{"compound": "KSrRhF6", "space_group": "P312", "method": "DFT-PBEsol", "cell volume (9 atoms) [Å³]": 147.3, "volume per atom [Å³]": 16.36}
{"compound": "CdHe2SnF6", "space_group": "Fm-3m", "method": "DFT-PBEsol", "cell volume [Å³]": 590.9, "number of atoms in the cell": 40, "volume per atom [Å³]": 14.77}